PET-OMat-S (machine-learned potential) run on Ta2N in P-31m finished: cell volume V = 121.4 Å³, number of atoms in the cell = 9
GGA-PBEsol run on Zr3V3C5N in P4/mmm finished: cell volume V = 129.4 Å³, number of atoms in the cell = 12, volume per atom = 10.79 Å³
DFT-LDA run on MgYCuP2 in Cm finished: cell volume V = 179.2 Å³, number of formula units Z = 2
GGA-PBE run on MgScAgTl in F-43m finished: cell volume V (Z = 4) = 337.9 Å³
PET-OMat-S (machine-learned potential) run on La3Au in P4/mmm finished: cell volume V = 127.1 Å³, number of formula units Z = 1
GGA-PBEsol run on Pb2ZnSnTe4 in R3m finished: cell volume V (hexagonal axes) = 719.2 Å³, number of formula units Z = 3
MACE-MPA-0 (machine-learned potential) run on W4Ru3 in R3m finished: cell volume V (hexagonal axes) = 317.0 Å³, number of formula units Z = 3, volume per atom = 15.09 Å³
PET-OMat-S (machine-learned potential) run on TiZrCN in R3m finished: cell volume V (hexagonal axes, 12 atoms) = 135.3 Å³
SevenNet-l3i5 (machine-learned potential) run on Hf4ZrCN4 in R3m finished: cell volume V (hexagonal axes, Z = 3) = 359.5 Å³
rev-vdW-DF2 run on BiScSe3 in R3m finished: cell volume V (hexagonal axes) = 395.7 Å³, number of atoms in the cell = 15
PET-OMat-S (machine-learned potential) run on Ta4VCrFe2 in P4/mmm finished: cell volume V (16 atoms) = 235.7 Å³
r²SCAN run on Lu12Ni4PdSn in Immm finished: cell volume V = 817.9 Å³, number of formula units Z = 2